C₆H₁₀O₆ [No. 5] (under 4 GPa pressure) was studied in HSE06+D3, where its calculated bandgap energy equals 5.86 eV.